Simulation summary

Task: estimate the r2SCAN+rVV10 result for SbSnTe [P3m1].
Answer: bulk modulus 34 GPa

Task: estimate the r2SCAN result for Cu4MnS4 [I-42m].
Answer: bulk modulus 82 GPa

Q: What does r2SCAN give for rock-salt SeTb [Fm-3m]?
A: The bulk modulus is 88 GPa.

Q: What does r2SCAN give for Au2O4Pd [P4/ncc]?
A: The bulk modulus is 159 GPa.

Q: What does r2SCAN give for GaNTm3 [Pm-3m]?
A: The bulk modulus is 106 GPa.

Q: What does r2SCAN give for Mo3V4W4 [C2/m]?
A: The bulk modulus is 263 GPa.

Q: What does r2SCAN give for Nb2NiIr [P4/mmm]?
A: The bulk modulus is 238 GPa.

Q: What does r2SCAN give for Ba6O15Rh5 [R32]?
A: The bulk modulus is 93 GPa.

Q: What does r2SCAN+U give for Ca3MgMnO6 [R-3c]?
A: The bulk modulus is 133 GPa.

Q: What does PET-OMAD-S (machine-learned potential) give for As2Ga3P [Imm2]?
A: The bulk modulus is 69 GPa.

Task: estimate the r2SCAN+rVV10 result for BaSe2Y [R-3m].
Answer: bulk modulus 61 GPa

Task: estimate the r2SCAN+rVV10 result for Hg4CdSe5 [P3m1].
Answer: bulk modulus 53 GPa